Computed values

| compound | space group | theory | ΔE_f [eV atom⁻¹] |
|---|---|---|---|
| V3Cr2Co | P4/mmm | r2SCAN | -0.04 |
| V6RhSi | Pm-3 | r2SCAN | -0.42 |
| Ti2TaRh5 | Pbam | r2SCAN | -0.74 |
| CoPd2Cu | R-3m | r2SCAN | 0.02 |